crystal  space group  method  result
WMo<sub>2</sub>Ge<sub>4</sub>Si<sub>2</sub>  Fmm2, No. 42  MACE-MPA-0 (machine-learned potential)  unit-cell volume (Z = 4) 535.8 Å³; volume per atom 14.88 Å³
CePdAl3  I4mm  r²SCAN  volume of the conventional unit cell (10 atoms) 199.0 Å³
Mg<sub>15</sub>In<sub>4</sub>Sn  P4/mmm, No. 123  r²SCAN  unit-cell volume 444.0 Å³; number of formula units Z 1; volume per atom 22.20 Å³
Ti<sub>2</sub>VSi<sub>2</sub>  P4/mbm, No. 127  PET-MAD-S 1.6 (machine-learned potential)  unit cell volume (10 atoms) 144.5 Å³